{"compound": "Rb2CrO4", "space_group": "Pnma, #62", "method": "r2SCAN+rVV10", "total magnetic moment [μB per formula unit]": 0.00}
{"compound": "AuMnO2", "space_group": "C2/m, #12", "method": "PBEsol+SOC", "remark": "not the ground state", "net moment [μB/formula unit]": 3.99}
{"compound": "Pt2CdZnGa2", "space_group": "P4/nmm, #129", "method": "r²SCAN", "net moment per formula unit [μB]": 0.00}
{"compound": "CaCoO3", "space_group": "Imma, #74", "method": "r²SCAN", "net magnetic moment per f.u. [μ_B]": 2.47}
{"compound": "Cs2V5O13", "space_group": "I4mm", "method": "r2SCAN+U+rVV10", "net moment [μB/formula unit]": 0.00}
{"compound": "SrCdGa", "space_group": "P-6m2, #187", "method": "r²SCAN", "net moment [μB/formula unit]": 0.00}
{"compound": "Zn2ZrTiN4", "space_group": "Pc, #7", "method": "HSE", "magnetic moment per formula unit [μB]": 0.00}
{"compound": "SrScF5", "space_group": "C2/c, #15", "method": "r²SCAN", "magnetic moment [μB/formula unit]": 0.00}
{"compound": "GdNi3B2", "space_group": "P6/mmm, #191", "method": "r²SCAN", "magnetic moment per formula unit [μB]": 7.79}
{"compound": "1T-VS2", "method": "r2SCAN+rVV10", "remark": "the magnetic order is undecided", "total magnetic moment [μB/formula unit]": 1.00}
{"compound": "Rb3ScBr6", "space_group": "P21/c, #14", "method": "GGA-PBE", "total magnetic moment [μB per formula unit]": 0.00}
{"compound": "cubic CoO", "space_group": "Fm-3m, #225", "method": "rev-vdW-DF2", "remark": "in its own antiferromagnetic order", "net moment [μB/formula unit]": 0.00}
{"compound": "CsCl-type NH4Cl", "space_group": "P-43m, #215", "method": "r2SCAN+rVV10", "total magnetic moment [μB/formula unit]": 0.00}
{"compound": "Ra2Nb2O7", "space_group": "Cmcm, #63", "method": "HSE", "total moment μ_tot [μB per formula unit]": 0.00}
{"compound": "MnFePdNi", "space_group": "Pmmm, #47", "method": "DFT-LDA", "remark": "another spin order may be lower", "net magnetic moment [μB per formula unit]": 7.06}
{"compound": "LaCrSe3", "space_group": "Pnma, #62", "method": "r²SCAN", "magnetic moment per formula unit [μB]": 0.00}
{"compound": "Ba3Si6O12N2", "space_group": "P-3", "method": "r2SCAN+rVV10", "magnetic moment per formula unit [μB]": 0.00}
{"compound": "Tl3PbXeF5", "space_group": "P4/nmm", "method": "r2SCAN+rVV10", "magnetic moment [μB/formula unit]": 0.00}
{"compound": "La31V", "space_group": "P4/mmm, #123", "method": "r²SCAN", "net magnetic moment [μB per formula unit]": 0.00}
{"compound": "Li4TlRuO6", "space_group": "C2, #5", "method": "r²SCAN", "total moment μ_tot [μB per formula unit]": 0.00}
{"compound": "WOsBe", "space_group": "Pnma, #62", "method": "r²SCAN", "total magnetic moment [μB per formula unit]": 0.00}
{"compound": "Fe3MgSn2", "space_group": "P6/mmm, #191", "method": "optPBE-vdW", "remark": "another spin order may be lower", "total spin moment per formula unit [μB]": 5.51}
{"compound": "Li4Mg4Sn3", "space_group": "P-3m1, #164", "method": "r²SCAN", "total magnetic moment [μB/formula unit]": 0.00}
{"compound": "La23PtAl72", "space_group": "P-6m2, #187", "method": "r²SCAN", "magnetic moment [μB per formula unit]": 0.00}
{"compound": "TlY2F7", "space_group": "Cmmm, #65", "method": "r²SCAN", "net magnetic moment [μB/formula unit]": 0.00}
{"compound": "SrCa3Pt", "space_group": "Amm2, #38", "method": "r²SCAN", "magnetic moment [μB per formula unit]": 0.00}
{"compound": "ScFe6Si6", "space_group": "P6/mmm", "method": "r²SCAN", "magnetic moment per formula unit [μB]": 0.00}
{"compound": "Ca3MgTe4", "space_group": "Cmmm, #65", "method": "r²SCAN", "magnetic moment per formula unit [μB]": 0.00}
{"compound": "Ba2FeAlO5", "space_group": "Imma", "method": "PBE+U", "total moment μ_tot [μB per formula unit]": 0.00}
{"compound": "NiVF6", "space_group": "R-3, #148", "method": "HSE", "remark": "not the ground state", "total magnetic moment [μB per formula unit]": 3.00}
{"compound": "LaIr2B2C", "space_group": "I4/mmm", "method": "r²SCAN", "magnetic moment [μB/formula unit]": 0.00}
{"compound": "PtSbTe", "space_group": "P213, #198", "method": "r2SCAN+rVV10", "net magnetic moment per f.u. [μ_B]": 0.00}